When hexagonal Rb₂Mg₃Mo₆O₁₆ in P6₃/mmc is calculated with r²SCAN, the ρ is 5.09 g/cm^3, the energy relative to the most stable decomposition products is 48 meV atom⁻¹ and the cohesive energy is 5.48 eV atom⁻¹.
When Pb2NiWO6 in Fm-3m is calculated with r²SCAN+U, the total magnetic moment per atom is 0.00 μB per atom.
We ran r²SCAN+U on BiFeO4 in Pnc2 and found that its total magnetic moment per atom is 0.00 μB per atom.
We ran PBEsol on rhombohedral Cu₃C in R3̄c and found that its ω_max(Γ) of the simulation cell is 696.9 1/cm.